[r²SCAN] Na3LiRu2O6 [#12]: energy separation to the next valence band of the same spin = 0.08 eV